Calculated properties

Task: estimate the GGA-PBEsol result for Sn2NCl in No. 115.
Answer: unit cell volume 84.16 Å³ and number of formula units Z 1

Task: estimate the r2SCAN+D4 result for palladium(II) iodate in No. 61.
Answer: cell volume V 527.8 Å³ and number of atoms in the cell 36